DFT results

r²SCAN+rVV10 gives Ba<sub>3</sub>MgUS<sub>6</sub> in R-3c a centroid of the occupied S 3p PDOS (E<sub>VBM</sub> = 0) of -2.75 eV. r²SCAN+rVV10 gives PtGa<sub>2</sub>S<sub>4</sub> in C2/m (NSP calculation) a formation energy of -0.69 eV/atom. DFT (r2SCAN) gives Ho3Co2Ge4 in C2/m a Ho 5d PDOS at E<sub>F</sub> (states/eV/Ho atom) of 0.53, a Co 3d PDOS at E<sub>F</sub> (states/eV/Co atom) of 0.75, a Ge 4s PDOS at E<sub>F</sub> (states/eV/Ge atom) of 0.020 and a Ge 4p PDOS at E<sub>F</sub> (states/eV/Ge atom) of 0.19. DFT (r2SCAN) predicts that Ti<sub>2</sub>Be<sub>3</sub>Ga in R-3m has a calculated E<sub>gap</sub> of 0.00 eV.